DFT results

When orthorhombic Pt2NiTi [Cmcm] is calculated with DFT-r2SCAN, the formation energy is -0.8 eV/atom.
We ran DFT-r2SCAN on tetragonal SnSrP [P4/nmm] and found that its formation energy is -0.9 eV/atom.
When tetragonal silver(I) nitrate (AgNO3) [P-421m] is calculated with r2SCAN+rVV10, the formation energy is -0.3 eV/atom. Experimentally, AgNO3 (Pbca) has a formation enthalpy of -124.4 kJ/mol (298 K).
We ran DFT-r2SCAN on GdPb8Ge [Cmcm] and found that its formation energy is -0.1 eV/atom.